DFT results

r2SCAN with HSE06 band edges run on cubic perovskite SrSiO3, interstitial H atom, in the growth limit that most favours this defect (remark: further charges may be stable) finished: defect formation energy of the +1 charge state for EF at the valence band edge = -0.46 eV, defect formation energy of the -1 charge state for EF at the valence band edge = 7.94 eV
r2SCAN run on Ni9In2Sb in P4/mmm (remark: metallic, and in good metals electrons carry most of the heat) finished: K/G = 2.11, longitudinal elastic wave velocity (vl) = 5.48 km/s, S-wave velocity VS = 2.96 km/s, vm = 3.30 km/s, Debye temp. = 422 K, minimum lattice contribution to the thermal conductivity = 1.2 W/(m K)
r2SCAN run on Be2Si2AsP3 in C2 finished: static εr = 10
PET-OMat-S (machine-learned potential) run on TaRh in Pm-3m (remark: doubtful: the cell is unstable against strain in DFT) finished: second-order elastic constant C11 = 94.66 GPa, second-order elastic constant C12 = 283.6 GPa, second-order elastic constant C44 = 15.87 GPa